Calculations on the (0001) surface of Mg3Zr2 (R-3m) (12.9 Å film) with HSE06 yield a work function Φ of 3.75 eV.
Calculations on the tetragonal Al1 Co1 Cu3 (110) surface (I4mm) (d$_{slab}$ = 5.6 Å) with HSE06 (remark: doubtful) yield a work function Φ of 4.41 eV.
With r2SCAN-L, we obtain for the tetragonal Ga1 Hf2 Ni2 (100) surface (P4/mbm) (d$_{slab}$ = 10.3 Å) a work function Φ of 3.72 eV.
Calculations on the tetragonal Ce1 Ga6 Ni1 (100) surface (P4/mmm) (CeNiGa$_2$-terminated, with 4 Ga beneath) with r2SCAN yield a work function Φ of 3.86 eV.
With r2SCAN+rVV10, we obtain for the (310) surface of Th4AlGe (I422) a work function Φ of 3.40 eV.
With r2SCAN, we obtain for the monoclinic B1 Ni1 Rh1 (20-1) surface (C2/m) (spin polarization neglected) a work function Φ of 4.74 eV.
With rVV10, we obtain for the tetragonal Cu1 Rh1 (101) surface (I4$_1$/amd) (d$_{slab}$ = 9.9 Å) a work function Φ of 5.13 eV.
With rMS-RPBEl, we obtain for the cubic Au1 Mg1 Pd1 Zn1 (110) surface (F-43m) (d$_{slab}$ = 13.3 Å) a work function Φ of 4.23 eV.